We ran PET-OMAD-S (machine-learned potential) on ZrSeTe (F-43m) and found that its lowest optical phonon at the zone centre (negative if imaginary) is 60.45 cm⁻¹, its mean linear thermal expansion coefficient at 300 K is 13.00 10⁻⁶/K, its mean Grüneisen parameter at 300 K is 0.917, its heat capacity at constant pressure at 300 K is 72.96 J/(mol K) and its entropy at 298.15 K is 120.30 J/(mol K).
We ran PBEsol+DMFT on NbIr5Al4 (P4/mmm) and found that its electronic heat capacity coefficient γ is 5.11 mJ/(mol K²).
When Hf2TiC2 (Pmmn) is calculated with r2SCAN meta-GGA, the energy above hull is 93 meV/atom, the cohesive energy is 7.36 eV/atom, the states at Fermi level is 0.39 per eV per atom, the unenhanced Sommerfeld coefficient is 4.55 mJ/(mol K²), the density is 10.15 g/cm³ and the formation energy with spin-orbit coupling is -0.829 eV/atom.
When SrSc4Cu5 (P4/mmm) is calculated with r2SCAN meta-GGA, the energy above hull is 64 meV/atom, the cohesive energy is 3.91 eV/atom, the states at Fermi level is 0.68 per eV per atom, the unenhanced Sommerfeld coefficient is 15.9 mJ/(mol K²) and the density is 5.28 g/cm³.
We ran r2SCAN meta-GGA on CoSnS (P2_1/c) and found that its isochoric heat capacity (50 K) is 12.9 J/(mol K), its isochoric heat capacity (100 K) is 36.0 J/(mol K), its isochoric heat capacity (200 K) is 59.1 J/(mol K), its isochoric heat capacity (298 K) is 66.9 J/(mol K), its isochoric heat capacity (600 K) is 72.6 J/(mol K) and its isochoric heat capacity (1000 K) is 74.1 J/(mol K).
We ran PBEsol+DMFT on MgNi2In (P6_3/mmc) and found that its electronic heat capacity coefficient γ is 8.576 mJ/(mol K²).
When MoRh6Sn (P4/mmm) ((001) plane strained biaxially by -2%) is calculated with PBEsol+DMFT, the electronic heat capacity coefficient γ is 11.952 mJ/(mol K²).
We ran PET-MAD, harmonic, on a structure that the potential relaxed and DFT didn't on SrNb2O5 (P2/m) and found that its ratio of the lowest phonon gap's upper edge to its lower (1 if there is no gap) by a learned potential is 1, its zero-point energy by a learned potential is 57.9 meV per atom and its vibrational entropy at 298 K by a learned potential is 176.0 J/(mol K).
When La2YAg (I4/mmm) is calculated with r2SCAN meta-GGA, the energy above hull is 42 meV/atom, the cohesive energy is 3.83 eV/atom, the states at Fermi level is 1.12 per eV per atom, the unenhanced Sommerfeld coefficient is 10.60 mJ/(mol K²) and the density is 6.39 g/cm³.
When Ba2AuS3 (Immm) is calculated with r2SCAN+rVV10, the energy above hull is 0.0 meV/atom, the cohesive energy is 4.60 eV/atom, the states at Fermi level is 0.07 per eV per atom, the unenhanced Sommerfeld coefficient is 1.02 mJ/(mol K²), the density is 5.68 g/cm³ and the formation energy with spin-orbit coupling is -1.688 eV/atom.
When Ba3RuO6 (C2/m) is calculated with r2SCAN meta-GGA, the energy above hull is 59 meV/atom, the cohesive energy is 5.21 eV/atom, the states at Fermi level is 0.48 per eV per atom, the unenhanced Sommerfeld coefficient is 11.3 mJ/(mol K²) and the density is 6.06 g/cm³.
When La3Al2 (P4/mbm) is calculated with r2SCAN meta-GGA, the energy above hull is 75 meV/atom, the cohesive energy is 4.10 eV/atom, the states at Fermi level is 0.97 per eV per atom, the unenhanced Sommerfeld coefficient is 11.40 mJ/(mol K²) and the density is 4.95 g/cm³.
We ran r2SCAN+rVV10, harmonic, at constant volume on palmierite-type Ba3V2O8 and found that its harmonic heat capacity at 298 K by r2SCAN is 252 J/(mol K).
We ran r2SCAN, harmonic on CaTbScO4 (Pnma) and found that its ratio of the lowest phonon gap's upper edge to its lower (1 if there is no gap) by r2SCAN is 1, its zero-point energy by r2SCAN is 60.8 meV per atom and its vibrational entropy at 298 K by r2SCAN is 135.1 J/(mol K).
When W3Cr (Pm-3n) is calculated with DFT (PBEsol), the lowest optical phonon at the zone centre (negative if imaginary) is 105.9 cm⁻¹, the mean linear thermal expansion coefficient at 300 K is 4.718 10⁻⁶/K, the mean Grüneisen parameter at 300 K is 1.656, the heat capacity at constant pressure at 300 K is 95.36 J/(mol K) and the entropy at 298.15 K is 125.72 J/(mol K).
When Ag2AsSe5 (P1) is calculated with r2SCAN+rVV10, the energy above hull is 148 meV/atom, the cohesive energy is 2.82 eV/atom, the states at Fermi level is 0.45 per eV per atom, the unenhanced Sommerfeld coefficient is 8.48 mJ/(mol K²) and the density is 5.20 g/cm³.
We ran r2SCAN meta-GGA on Rh2GeAs (Pmn21) and found that its energy above hull is 0.0 meV/atom, its cohesive energy is 5.00 eV/atom, its states at Fermi level is 0.16 per eV per atom, its unenhanced Sommerfeld coefficient is 1.48 mJ/(mol K²) and its density is 9.57 g/cm³.
We ran r2SCAN meta-GGA on Ni14CuSi (Amm2) and found that its energy above hull is 48 meV/atom, its cohesive energy is 4.67 eV/atom, its states at Fermi level is 1.02 per eV per atom, its unenhanced Sommerfeld coefficient is 38.7 mJ/(mol K²) and its density is 8.97 g/cm³.
When YSc2Cu4Ge4 (Immm) is calculated with r2SCAN meta-GGA, the energy above hull is 0.0 meV/atom, the cohesive energy is 4.58 eV/atom, the states at Fermi level is 0.19 per eV per atom, the unenhanced Sommerfeld coefficient is 5.0 mJ/(mol K²) and the density is 6.70 g/cm³.
When Cu3Au-type TiIr3 (at 10 GPa) is calculated with PBEsol+DMFT, the electronic heat capacity coefficient γ is 6.632 mJ/(mol K²).
We ran r2SCAN meta-GGA on Mn5Rh3 (Cmmm) and found that its energy above hull is 0.0 meV/atom, its cohesive energy is 4.47 eV/atom, its states at Fermi level is 0.39 per eV per atom, its unenhanced Sommerfeld coefficient is 7.36 mJ/(mol K²) and its density is 8.64 g/cm³.
When Nb3WS6 (P6_322) is calculated with r2SCAN meta-GGA, the energy above hull is 90 meV/atom, the cohesive energy is 5.62 eV/atom, the states at Fermi level is 0.18 per eV per atom, the unenhanced Sommerfeld coefficient is 4.2 mJ/(mol K²), the density is 6.12 g/cm³ and the formation energy with spin-orbit coupling is -1.116 eV/atom.
When PtNi7 (P-6m2) (uniaxial strain ∥ [11-20]: +1%) is calculated with PBEsol+DMFT, the electronic heat capacity coefficient γ is 137.60 mJ/(mol K²).
When Ir (P6_3/mmc) is calculated with r2SCAN meta-GGA, the energy above hull is 40 meV/atom, the cohesive energy is 7.08 eV/atom, the states at Fermi level is 0.94 per eV per atom, the unenhanced Sommerfeld coefficient is 2.23 mJ/(mol K²), the density is 22.43 g/cm³ and the formation energy with spin-orbit coupling is 0.040 eV/atom. Measurements on Ir (Fm-3m) find a density of 22.4 g/cm³ (298 K, rounded value). Measurements on Ir (fcc, Fm-3m) find a cohesive energy of 665.3 kJ/mol (sublimation enthalpy at 298 K) and a Sommerfeld coefficient of 3.1 mJ/(mol K²).